## cerium disulfide (CeS2) [#129]
DFT (PBEsol) results
density of states within about 0.4 eV of the Fermi energy: 2.765 states/eV per atom

## La5Ag3 [#123]
r2SCAN meta-GGA results
E_form: -0.20 eV/atom

## alpha-quartz germanium oxide [#152], uniaxial strain ∥ [1-100]: +1.5%
HSE06+BSE results
EB of the lowest-lying direct exciton: 0.768 eV
n(589 nm) with excitonic effects: 1.770
lab value: unstrained GeO2 (quartz, P3121): refractive index 1.735

## Sn2Ge3Se6 [#5]
PET-MAD-S 1.6 (machine-learned potential) results
average volume per atom: 25.7 A^3/atom

## CaPuGe2O7 [#5]
r2SCAN meta-GGA results
hole effective mass along the b axis: 6.5 mₑ
hole effective mass at 6° from the a axis: 6.9 mₑ
effective mass of holes at 6° to the ab-plane normal: 23 mₑ

## SrPb3S4 [#65]
r2SCAN+rVV10 results
average volume per atom: 26.5 A^3/atom

## NaBeAs [#194]
DFT (PBEsol) results
remark: without LO-TO splitting
maximum zone-center phonon frequency (no LO-TO splitting): 584 1/cm

## MgGa2TeSe3 [#1], calculated at 300 K
r2SCAN+rVV10 results
50% quantile of the κL-weighted phonon frequency distribution for a 100 nm grain size: 45 1/cm
90% quantile of the κL-weighted phonon frequency distribution for a 100 nm grain size: 93 1/cm

## HoScMg(013) surface [#62]
DFT (PBEsol) results
surface energy γ: 1.07 J/m2

## CaLa2Mg6 [#191]
r2SCAN meta-GGA results
average volume per atom: 28.7 A^3/atom

## BaAg2Ge2(001) surface [#139], top layer a half layer of Ag, then Ge
r2SCAN meta-GGA results
surface energy γ: 0.94 J/m2

## VW5B3 [#8]
r2SCAN meta-GGA results
average volume per atom: 12.0 A^3/atom

## SrLaAgGe [F-43m]
r2SCAN meta-GGA results
remark: metallic, and in good metals electrons carry most of the heat
κe (Wiedemann–Franz, 300 K): 26 W m⁻¹ K⁻¹
B/G: 1.93
longitudinal speed of sound: 3.74 km/s
vt: 2.07 km/s
Debye velocity: 2.31 km/s
Debye temp.: 227 K
κL,min: 0.48 W m⁻¹ K⁻¹

## YGa6(201) surface [#125], top layer a half layer of Ga, then a half layer of Ga and Ga
r2SCAN meta-GGA results
surface energy γ: 0.92 J/m2

## Bi3CrSe6 [#11]
r2SCAN+rVV10 results
⟨q_Bader⟩(Bi): 1.12 e
⟨q_Bader⟩(Cr): 1.25 e
⟨q_Bader⟩(Se): -0.77 e

## orthorhombic Ni2Si (100) with a cubic Al (111) overlayer
r2SCAN+rVV10 results
work of separation W_sep: 3.56 J/m2
minimum interfacial distance: 2.30 Å
Φ(Al) − Φ(Ni2Si): -0.43 eV